Al1 Ca1 Li1 P2 [P2/m] was studied in DFT (r2SCAN), where its cell volume V (Z = 2) equals 193.3 Å³ and its volume per atom equals 19.33 Å³. Within DFT (PBEsol), Fe3 Ni1 Pd1 Pt1 [P4mm] (remark: not the ground state) is found to have a volume of the unit cell (Z = 1) of 76.30 Å³. Within DFT (r2SCAN), Ba1 Sb2 Zn2 [P-3m1] is found to have a unit cell volume of 145.4 Å³ and a number of atoms in the cell of 5. Within r2SCAN+rVV10, Ag1 Nb1 S2 [P6_3/mmc] is found to have a cell volume V (Z = 2) of 150.8 Å³.